Task: estimate the HSE06 result for CsCaSbCl₆ [P312].
Answer: ΔE_f -1.74 eV per atom

Q: What does r²SCAN+rVV10 give for CaAuSb [R3m]?
A: The ΔE_f is -0.85 eV per atom.